First-principles data

crystal; space group; method; result
VFe4; I4/m; r2SCAN; "distance to the convex hull 9 meV atom⁻¹; cohesion energy 4.76 eV per atom; Fermi-level density of states 0.43 per eV per atom; bare Sommerfeld coefficient 5.05 mJ/(mol K²); mass per unit volume 7.62 g/cm3"
GaRhRuHf; F-43m; r2SCAN; "distance to the convex hull 0.0 meV atom⁻¹; cohesion energy 6.12 eV per atom; Fermi-level density of states 0.08 per eV per atom; bare Sommerfeld coefficient 0.76 mJ/(mol K²); mass per unit volume 12.4 g/cm3; formation enthalpy with spin-orbit coupling -0.886 eV per atom"
Pt12PdV3; P4/mmm; r2SCAN; "distance to the convex hull 3 meV atom⁻¹; cohesion energy 5.82 eV per atom; Fermi-level density of states 1.00 per eV per atom; bare Sommerfeld coefficient 37.8 mJ/(mol K²); mass per unit volume 18.16 g/cm3; formation enthalpy with spin-orbit coupling -0.410 eV per atom"
Y4AuC2Bi; P-6m2; r2SCAN; "distance to the convex hull 70 meV atom⁻¹; cohesion energy 5.36 eV per atom; Fermi-level density of states 0.40 per eV per atom; bare Sommerfeld coefficient 7.52 mJ/(mol K²); mass per unit volume 7.49 g/cm3; formation enthalpy with spin-orbit coupling -0.679 eV per atom"
Cu3Ba4O6Se; Im-3m; r2SCAN; "distance to the convex hull 9 meV atom⁻¹; cohesion energy 4.75 eV per atom; Fermi-level density of states 0.16 per eV per atom; bare Sommerfeld coefficient 5.2 mJ/(mol K²); mass per unit volume 6.29 g/cm3"
MoW5V2; Pbam; r2SCAN; "distance to the convex hull 12 meV atom⁻¹; cohesion energy 6.94 eV per atom; Fermi-level density of states 0.38 per eV per atom; bare Sommerfeld coefficient 7.12 mJ/(mol K²); mass per unit volume 15.26 g/cm3; formation enthalpy with spin-orbit coupling -0.075 eV per atom"
L12 Pd3Cr; -; r2SCAN; "distance to the convex hull 0.0 meV atom⁻¹; cohesion energy 4.11 eV per atom; Fermi-level density of states 1.35 per eV per atom; bare Sommerfeld coefficient 12.76 mJ/(mol K²); mass per unit volume 10.46 g/cm3"
Al3Ba7N2; P2/m; r2SCAN; "distance to the convex hull 260 meV atom⁻¹; cohesion energy 3.21 eV per atom; Fermi-level density of states 0.37 per eV per atom; bare Sommerfeld coefficient 10.3 mJ/(mol K²); mass per unit volume 4.33 g/cm3"
Mg3NaK4F12; Im-3m; r2SCAN; "distance to the convex hull 40 meV atom⁻¹; cohesion energy 4.25 eV per atom; Fermi-level density of states 0.54 per eV per atom; bare Sommerfeld coefficient 25.2 mJ/(mol K²); mass per unit volume 2.97 g/cm3"
Sc6Cu2Al; Immm; r2SCAN; "distance to the convex hull 31 meV atom⁻¹; cohesion energy 4.18 eV per atom; Fermi-level density of states 0.80 per eV per atom; bare Sommerfeld coefficient 16.92 mJ/(mol K²); mass per unit volume 3.81 g/cm3"
ZnIrGe; P4/nmm; r2SCAN; "distance to the convex hull 57 meV atom⁻¹; cohesion energy 4.41 eV per atom; Fermi-level density of states 0.30 per eV per atom; bare Sommerfeld coefficient 2.13 mJ/(mol K²); mass per unit volume 11.5 g/cm3; formation enthalpy with spin-orbit coupling -0.236 eV per atom"
Zn7Au2Zr3; R-3m; r2SCAN; "distance to the convex hull 34 meV atom⁻¹; cohesion energy 3.21 eV per atom; Fermi-level density of states 0.52 per eV per atom; bare Sommerfeld coefficient 14.6 mJ/(mol K²); mass per unit volume 9.36 g/cm3; formation enthalpy with spin-orbit coupling -0.370 eV per atom"